Within GFN1-xTB (tight binding), Al3 Ga2 In1 P6 in Cm, No. 8 is found to have a unit-cell volume of 538.7 Å³ and a number of atoms in the cell of 24. Ba5As3 in P63/mcm was studied in PBEsol, where its unit-cell volume (16 atoms) equals 582.9 Å³ and its volume per atom equals 36.43 Å³. Al1 Mg2 Nb1 O6 in R3, No. 146 was studied in PBEsol, where its unit-cell volume (hexagonal axes) equals 302.0 Å³, its number of formula units Z equals 3 and its volume per atom equals 10.07 Å³. Within PBEsol, Ga2 Sc1 Zr1 in Pmmm, No. 47 is found to have a unit-cell volume of 72.42 Å³ and a number of atoms in the cell of 4.